[r2SCAN+rVV10] Cs3Rb(O2)4 in I-42m: magnetic moment = 0.00 μB per atom